Simulation summary

When Si on Ga's site in chalcopyrite InGaP2 (space group I-42d) is calculated with DD-RSH-CAM, the transition level above valence band (+1/0) is 2.02 eV and the transition level below conduction band (+1/0) is 0.01 eV.

We ran r2SCAN+rVV10 on C15H21NO2 (space group P-1, #2) and found that its electrons per atom (filled shells, N 2p) is 3.9 and its band centre from the valence band top (filled shells, N 2p) is -5.12 eV.

We ran r2SCAN+rVV10 on P4/mmm MnPt(001) on Fm-3m Rb2Se(111) (remark: this method failed a lab check: work of separation) and found that its work of separation is 0.767 J/m².

When Cu2CdSnTe2S2 (space group Fmm2, #42) is calculated with DFT-LDA (remark: doubtful: it includes the strain energy of another functional's geometry), the energy of mixing from Cu2CdSnTe4 and Cu2CdSnS4 in the I-42m structure is 43.51 meV/atom.

When V2MoF8 (space group C2/m, #12) is calculated with r2SCAN+U, the bulk over shear modulus is 2.55, the longitudinal sound speed is 5.46 km/s, the transverse sound speed is 2.77 km/s, the mean sound speed is 3.10 km/s, the Debye temperature is 395 K and the minimum lattice thermal conductivity is 1.1 W/(m K).

We ran r2SCAN+rVV10 on P63/mmc NbSe2(0001) on P-3m1 SrMg2Bi2(0001) (remark: this method failed a lab check: work of separation) and found that its work of separation is 0.78 J/m².

When MgInSn2 (space group P4/mmm, #123) is calculated with r²SCAN, the field gradient's asymmetry (Sn) is 0.00.

We ran r²SCAN on Ta2W3Nb2 (space group R-3m, #166) and found that its volume is 16.9 Å³/atom.

When MnV(P2O7)2 (space group P1, #1) is calculated with r2SCAN+U shifted to the HSE06 gap, the refractive index at 589 nm (at 49° from b) is 1.97, the refractive index at 589 nm (at 40° from c) is 2.50 and the refractive index at 589 nm (at 39° from a) is 2.86.

We ran r²SCAN on CsSrH2F (space group P4/mmm) (+2% biaxial strain in the (001) plane) and found that its energy relative to the unstrained cell is 2.718 meV/atom and its mean in-plane stress, positive in tension is 0.929 GPa.

We ran r²SCAN on SrPtWO6 (space group P312) and found that its formation energy is -2.02 eV/atom.

When the junction between GaAs1−xSbx (x = 0.125) and ZnxCd1−xS (x = 0.4375), strained to GaAs (110) is calculated with HSE06 with spin–orbit coupling, the hole barrier from the first layer into the second is 1.74 eV, the calculated first layer's gap is 1.07 eV and the calculated second layer's gap is 2.50 eV.